First-principles data

compound	method	calculated band gap of the first layer [eV]	calculated band gap of the second layer [eV]
In0.125Al0.25Ga0.625N/In0.125Al0.375Ga0.5N heterostructure on a (10−10) GaN substrate	HSE06 with spin–orbit coupling	3.226	3.269